{"compound": "La2MgIr2", "space_group": "#15", "method": "r2SCAN", "ε_1 at 633 nm": 2.9, "Im(ε) at 633 nm": 20}
{"compound": "ordered TiGe1.5Si0.5", "space_group": "#51", "system": "(001) surface plane, Ge-terminated, with Ti, pattern: 2 of 2 that end so beneath", "method": "r2SCAN", "WF [eV]": 4.21}
{"compound": "CrTa2O5N", "space_group": "#4", "method": "r2SCAN+U", "B_0 [GPa]": 227}
{"compound": "Sm2ReO5", "space_group": "#85", "method": "HSE06", "electronic contribution to the dielectric constant": 4.69, "optical refractive index": 2.17, "birefringence": 0.027, "R (below E_g)": 0.136, "electronic polarisability [Å³ per formula unit]": 14.1}
{"compound": "SeS2", "space_group": "P1", "method": "HSE06", "theoretical bandgap [eV]": 2.44}
{"compound": "stannite CuZn2InS4", "system": "vacant copper site", "method": "HSE06", "acceptor ionization energy (0/−) [eV]": 0.13, "E_c − ε(0/−) [eV]": 1.91}
{"compound": "MnPt8", "space_group": "#139", "method": "r2SCAN", "formation energy per atom [eV per atom]": -0.24}
{"compound": "Co2CuSi2", "space_group": "#127", "method": "r2SCAN", "DOS at the Fermi level [per eV per atom]": 0.24}